DFT results

When TaRe3 [P2/m] is calculated with DFT (LDA), the unit-cell volume (Z = 1) is 59.93 Å³ and the volume per atom is 14.98 Å³.
When CSi5 [P3m1] is calculated with RPBE, the conventional cell volume is 103.9 Å³, the number of formula units Z is 1 and the volume per atom is 17.32 Å³.
When rock-salt AgBr is calculated with WC, the conventional cell volume is 182.6 Å³ and the number of formula units Z is 4.
When Al6P3As2Sb [P3m1] is calculated with DFT (r2SCAN), the volume of the unit cell is 272.1 Å³ and the number of formula units Z is 1.
We ran DFT-PBEsol on YNiGe [P63/mmc] and found that its unit cell volume (6 atoms) is 106.0 Å³.
We ran DFT (r2SCAN) on Ba3Ta2O8 [R-3m] and found that its unit cell volume (hexagonal axes) is 681.7 Å³, its number of atoms in the cell is 39 and its volume per atom is 17.48 Å³.
We ran DFT-PBE on Ni2Ir2Be3B [Cmmm] and found that its unit cell volume is 156.5 Å³ and its number of formula units Z is 2.
We ran DFT (r2SCAN) on HfPt2CdSb2 [I-42d] and found that its volume of the unit cell is 524.4 Å³ and its number of formula units Z is 4.
When Ag2Nb3S6Te [Amm2] is calculated with DFT (LDA), the unit cell volume is 447.0 Å³, the number of atoms in the cell is 24 and the volume per atom is 18.63 Å³.
We ran Stillinger-Weber (force field) on CdTe [P42/mnm] and found that its unit cell volume (8 atoms) is 294.6 Å³.
When YPtGe [Cmc21] is calculated with DFT (r2SCAN), the unit cell volume (Z = 8) is 473.5 Å³.
When CeRu2Si2 [I4/mmm] is calculated with DFT (r2SCAN), the cell volume is 169.3 Å³ and the number of atoms in the cell is 10.
When Hf3O [R-3c] is calculated with PET-MAD-S 1.6 (machine-learned potential), the cell volume (hexagonal axes, Z = 6) is 410.1 Å³.
We ran PET-MAD-S 1.6 (machine-learned potential) on TiIrSi2 [Pmn21] and found that its unit-cell volume is 112.7 Å³ and its number of atoms in the cell is 8.
When Ag3CuSn4 [P-3m1] is calculated with DFT-PBEsol, the volume of the conventional unit cell (Z = 1) is 170.7 Å³ and the volume per atom is 21.34 Å³.
We ran DFT (r2SCAN) on Rb2NaTlF6 [Fm-3m] and found that its volume of the unit cell is 680.0 Å³ and its number of atoms in the cell is 40.
We ran vdW-DF on Bi4SeS [P-3m1] and found that its unit-cell volume is 403.4 Å³ and its number of formula units Z is 2.
When K5MnZrNbO5F6 [P-421m] is calculated with r2SCAN+U+rVV10, the unit cell volume is 579.1 Å³ and the number of atoms in the cell is 38.
When PdPt3Si4 [Cm] is calculated with PET-OMat-S (machine-learned potential), the volume of the unit cell is 488.3 Å³ and the number of atoms in the cell is 32.
When PbHg3S2Te2 [R3m] is calculated with DFT (LDA), the volume of the conventional unit cell (hexagonal axes, 24 atoms) is 742.6 Å³.
When RbCuSe [P63/mmc] is calculated with DFT-PBEsol, the volume of the unit cell is 152.6 Å³ and the number of atoms in the cell is 6.
We ran hybrid DFT (HSE06) on Zn2TiO4 [Pnma] and found that its unit cell volume is 387.5 Å³ and its number of atoms in the cell is 28.
We ran DFT (r2SCAN) on Ba3Y4O9 [R-3c] and found that its unit-cell volume (hexagonal axes) is 1633 Å³ and its number of atoms in the cell is 96.
When RbGaSn2S6 [P1] is calculated with r2SCAN+rVV10, the unit cell volume is 264.3 Å³, the number of atoms in the cell is 10 and the volume per atom is 26.43 Å³.
We ran r2SCAN+rVV10 on PbLu2Se4 [Pnma] and found that its conventional cell volume (Z = 4) is 735.3 Å³.
When Si3As4 [Fd-3m] is calculated with PET-OMat-S (machine-learned potential), the unit cell volume (56 atoms) is 1146 Å³ and the volume per atom is 20.46 Å³.
We ran r2SCAN+rVV10 on BaCo3O6 [Cmcm] and found that its unit cell volume is 498.4 Å³ and its number of atoms in the cell is 40.
When TiNb7N8 [Pmmm] is calculated with DFT-PBEsol, the unit-cell volume (Z = 1) is 165.6 Å³.
We ran SOGGA11 on Sr2ZrNbO6 [C2/m] and found that its unit-cell volume (20 atoms) is 277.0 Å³.
When Ba2Se5S [C2] is calculated with DFT-PBEsol, the cell volume V is 482.7 Å³ and the number of formula units Z is 2.
When MoF5 [C2/m] is calculated with revPBE (remark: it relaxed far from the starting structure), the conventional cell volume (Z = 8) is 1255 Å³.
We ran DFT-PBEsol on Ta3WN4 [P-6m2] and found that its conventional cell volume is 83.76 Å³ and its number of formula units Z is 1.